Simulation summary

DFT-r2SCAN gives zinc-blende CdS [F-43m, cubic] a unit cell volume of 203.1 Å³ and a number of formula units Z of 4.